First-principles data

Q: What does MACE-MPA-0 (machine-learned potential) give for Ta4CN3 in P-3m1?
A: The unit-cell volume is 86.59 Å³, the number of atoms in the cell is 8 and the volume per atom is 10.82 Å³.